Simulation summary

At the r2SCAN+rVV10 level, the 121Sb Mössbauer resonance in SbSe$_3$Te (P2$_1$/m) shows an isomer shift against InSb (Sb) of -5.67 mm/s, a quadrupole coupling (Sb) of 9.87 mm/s, a field gradient Vzz (Sb) of -22.5 ×10²¹ V/m² and a field gradient's asymmetry (Sb) of 0.07.

At the hybrid DFT (HSE06) level, La$_2$S$_2$Te (Immm) shows a theoretical least direct gap of 3.00 eV, a theoretical band gap with spin-orbit coupling of 2.69 eV and a theoretical least direct gap with spin-orbit coupling of 2.87 eV.

According to r2SCAN+rVV10 with HSE06 band edges, a KBr(100)/BaSe(100) heterostructure has a valence offset (film less substrate) of -1.95 eV and a conduction offset (film less substrate) of 0.899 eV.

At the r2SCAN+rVV10 level, CsCmSiS$_4$ (Pnma) shows an energy above hull of 6 meV/atom, a cohesive energy of 4.78 eV/atom, a density of 4.75 g/cm³, a net moment of 0.00 μB per formula unit and a formation energy with spin-orbit coupling of -1.624 eV/atom.

According to MACE-MPA-0 (machine-learned potential), As$_2$BiLu$_3$ (P-3m1) has a bulk modulus of 69 GPa.

At the r2SCAN+rVV10 level, CdCu$_2$S$_3$SeSi (Cm) shows a theoretical band gap of 1.22 eV.

At the DFT (r2SCAN) level, LaNi$_4$Zn (F-43m) shows a plasma frequency of 3.02 eV, a rms Fermi velocity of 3.41 ×10⁵ m/s, a resistivity times mean free path of 19.1 ×10⁻¹⁶ Ω m² and a spin polarisation of current of -31 %.

At the G₀W₀@r2SCAN level, YTe (Cmcm) (start: r²SCAN) shows a lifetime of electrons at 2 eV by G0W0 of 4.3 fs, an inelastic mean free path of electrons at 2 eV by G0W0 of 1.5 nm, a lifetime of holes at 2 eV by G0W0 of 14.7 fs, an inelastic mean free path of holes at 2 eV by G0W0 of 6.3 nm and an inelastic mean free path of electrons at 5 eV by G0W0 of 0.6 nm.